SnMnO₄ (I4₁md, tetragonal); r2SCAN+U; magnetization M 0.0 μB per atom
Ni₂Zr₆ON (C2/m, monoclinic); LDA; density of states within about 0.4 eV of the Fermi energy 0.641 states/eV per atom
ordered K₂AuSb₀.₅As₀.₅ (Amm2, orthorhombic); HSE06; computed lowest direct bandgap 1.58 eV; computed band-gap energy (incl. SOC) 1.42 eV; computed smallest same-k valence-to-conduction gap with SOC 1.49 eV
NiSi₂(111) contact to 1L-SnS₂; r2SCAN+rVV10 with HSE06 band edges (remark: this method failed a lab check: a barrier's change between two contacts, against spectra); n-type Schottky barrier height 0.201 eV; p-type Schottky barrier height 2.262 eV
NiCuAs (P4/nmm); r²SCAN; mean net atomic charge of Ni from Bader analysis 0.07 e; mean net atomic charge of Cu from Bader analysis 0.28 e; mean net atomic charge of As from Bader analysis -0.34 e
LiZnCdGaSe4 (I-4), +0.75% biaxial strain in the (110) plane; HSE06; cell volume per atom 25 A^3/atom
Au₇Cu₂ (P6̄2m, hexagonal); r²SCAN; resistivity × MFP, worst axis 12.6 ×10⁻¹⁶ Ω m²
WCu₂Te₄ (I4̄2m, tetragonal); r2SCAN + SOC (remark: The undoped crystal's own electrons and holes change the coefficient by 10 μV/K or more up to 10¹⁸ per cm³ at 600 K and up to 10¹⁹ at 900 K, and the second set's often at heavier doping and lower temperature too. Those values hang on the gap, and on giving electrons and holes the same relaxation time. r2SCAN usually makes a gap too narrow. HSE06 gives these bands a gap of 0.95 eV); Seebeck tensor component Saa at 300 K without doping 712 μV K⁻¹; Seebeck tensor component Saa at 600 K without doping 395 μV K⁻¹; Seebeck tensor component Saa at 900 K without doping 296 μV K⁻¹; thermopower S (undoped, c direction, 300 K) -158 μV K⁻¹; thermopower S (undoped, c direction, 600 K) -133 μV K⁻¹; thermopower S (undoped, c direction, 900 K) -114 μV K⁻¹
C₈H₁₅Cl₃HgN₂ (Cc, monoclinic); r²SCAN; r2SCAN Eg w/o SOC 3.63 eV
PtAgSb (F4̄3m, cubic); PBEsol (remark: doubtful: two programs disagree under PBEsol); room-temperature resistivity 33 micro-ohm cm
melilite-type ZnCa₂Ge₂O₇; r²SCAN; bulk modulus B0 88 GPa
monolayer BiTeCl stacked on monolayer WSeTe; r2SCAN+rVV10 (remark: unreliable, as it has next to no gap); binding energy per unit area 12.6 meV Å⁻²; interlayer separation 3.57 angstrom; dipole-induced potential step at the interface 0.227 eV
Pt₇ScP₂ (I4/mmm, tetragonal); r²SCAN; cell volume per atom 16 A^3/atom
Ba2SiSe4 (P21/m), Se vacancy, site 4f at 0.01 0.51 0.28; HSE06 (remark: further charges may be stable); (+1/+2) defect level above the top of the valence band 1.00 eV; (+1/+2) defect level below the bottom of the conduction band 2.25 eV; (0/+1) defect level above the top of the valence band 1.09 eV; (0/+1) defect level below the bottom of the conduction band 2.16 eV
NiIrCo₂ (P4/mmm, tetragonal); MACE-MPA-0 (machine-learned potential); cell volume per atom 12 A^3/atom
AuPd₃ (Imm2, orthorhombic); r²SCAN; CIE L* 83; a* 0.00; b* 3; C*ab 3
ReBa₂O₅ (Pnma, orthorhombic); r²SCAN; average on-site harmonic force constant for barium 92 N/m; average on-site harmonic force constant for rhenium 657 N/m; average on-site harmonic force constant for oxygen 180 N/m
Cd₂SiS₄ (I4̄2m, tetragonal), +3% uniaxial strain along [100]; PBEsol; lowest ω_opt(Γ) (< 0 if imaginary) 62.39 cm^-1; ε∞ (isotropic average) 5.497; static refractive index n(0) averaged over directions 2.345
glassy O₆₃.₆₄Zr₁₈.₁₈Al₁₈.₁₈, Nᵢ defect, mean over sites, Fermi level at the valence band's top, against N2 molecules; HSE06 (remark: this method failed its lab check; a learned potential made the glass); defect formation enthalpy in charge state +1 1.29 eV; defect formation enthalpy in charge state 0 3.63 eV; defect formation enthalpy in charge state -1 6.18 eV; defect formation enthalpy in charge state -2 9.67 eV; defect formation enthalpy in charge state -3 12.43 eV
C₃₆H₂₂F₁₀ (P1̄, triclinic); r2SCAN+rVV10; average QTAIM atomic volume of C 10.1 Å3; average QTAIM atomic volume of H 6.8 Å3; average QTAIM atomic volume of F 14.6 Å3
Ga₂BaGeS₆ (P1, triclinic), at 600 K; r²SCAN; cubic anharmonic force as a percentage of the harmonic force at classical thermal displacements 24; % of heat-carrying phonon scattering from 4ph processes 25; wave-like tunneling share of κL in percent 36
BiB₂O₄F (P3₂, trigonal), Be_B defect, site 3a at 0.02 0.4 0.45; DD-RSH-CAM (remark: further charges may be stable); (-1/0) defect level above the top of the valence band 1.95 eV; (-1/0) defect level below the bottom of the conduction band 5.45 eV
Pd₂EuP₂ (I4/mmm, tetragonal); PBEsol; Drude plasma frequency for carriers of each spin separately 2.5 eV; N(EF) per spin 0.26 per eV per atom; EPC constant λ (each spin) 0.22; λtr (each spin) 0.25
AgCa₂F₆ (P4₂/mnm, tetragonal); r²SCAN; principal component of the electric field gradient at the silver site 26.0 ×10²¹ V/m²; EFG asymmetry parameter η at the Ag site 0.26; principal component of the electric field gradient at the calcium site 3.21 ×10²¹ V/m²; EFG asymmetry parameter η at the Ca site 0.58; absolute value of eQV_zz/h at the calcium nucleus 3.17 MHz; maximum calcium nuclear quadrupole resonance (NQR) frequency 0.655 MHz
glassy (SiO₂)₀.₅₁(MgO)₀.₄₉; r2SCAN+rVV10 (remark: a learned potential made the glass); harmonic heat capacity at 100 K 0.274 J g⁻¹ K⁻¹; harmonic heat capacity at 150 K 0.451 J g⁻¹ K⁻¹; harmonic heat capacity at 200 K 0.596 J g⁻¹ K⁻¹; harmonic heat capacity at 250 K 0.712 J g⁻¹ K⁻¹; harmonic heat capacity at 300 K 0.805 J g⁻¹ K⁻¹; harmonic heat capacity at 400 K 0.937 J g⁻¹ K⁻¹
KAuF6 (R-3m), (11-20) surface, ending in 2 F over KAuF2, from the bulk band edges; HSE06; surface ionisation energy 10.8 eV
marcasite-type OsSb₂, at 600 K; r²SCAN; ω at 50% κph accumulation (100 nm grains) 95 cm^-1; ω at 90% κph accumulation (100 nm grains) 165 cm^-1
Cs2NaYCl6 (Fm-3m); r2SCAN+rVV10; distance to the convex hull 0.0 meV atom⁻¹; atomisation energy per atom 4.03 eV/atom; theoretical density 3.26 g/cm3
BaTa2O6 (C2/m), at 300 K; r²SCAN; lattice thermal conductivity κL 4.8 W m-1 K-1; monoisotopic lattice thermal conductivity 4.8 W m-1 K-1; phonon thermal conductivity κph in grains of size 100 nm 3.3 W m-1 K-1; lattice thermal diffusivity αL 2.3 mm²/s; volumetric heat capacity at constant volume 2.03 MJ/(m³ K); anharmonic linewidth/frequency (heat-capacity-weighted, %) 2.3
crystalline TaTc/ZrO₂ stack, with 2 O/nm² at the interface; r²SCAN (remark: a learned potential made the glass); Φm of the separated electrode 4.865 eV; unrelaxed interfacial separation energy per unit area 3.263 J m⁻²
C₁₆H₆O₈Pb₂ (C2/m, monoclinic); r2SCAN+rVV10 and r2SCAN; band center of the strongest IR absorption 1518 cm^-1; maximum IR mode intensity 4282 km/mol; infrared intensity sum 13802 km/mol; ωLO,max 3215 cm^-1
GaMo₅Nb₆ (Immm, orthorhombic); r²SCAN; nearest-neighbour bond length d(Nb–Mo) 2.75 angstrom; nearest-neighbour bond length d(Nb–Ga) 2.81 angstrom